{"formula": "ferroelectric LiTaO3", "case": "Ti dopant on a Ta site, in the growth that favours it most", "xc": "r2SCAN with HSE06 band edges", "energy of formation for net charge +2 with the electron chemical potential at the VBM [eV]": -0.47, "energy of formation for net charge 0 with the electron chemical potential at the VBM [eV]": 2.00, "energy of formation for net charge -1 with the electron chemical potential at the VBM [eV]": 3.02, "energy of formation for net charge -2 with the electron chemical potential at the VBM [eV]": 7.92}
{"formula": "CaSn(PO4)2", "sg": "P-3, #147", "xc": "r2SCAN meta-GGA", "Sn 5s electron count per atom (filled states)": 0.6, "barycentre of the filled part of the Sn 5s band referenced to the valence band edge Ev [eV]": -8.43, "Sn 5p electron count per atom (filled states)": 0.9, "barycentre of the filled part of the Sn 5p band referenced to the valence band edge Ev [eV]": -6.01, "P 3p electron count per atom (filled states)": 1.1, "barycentre of the filled part of the P 3p band referenced to the valence band edge Ev [eV]": -5.05}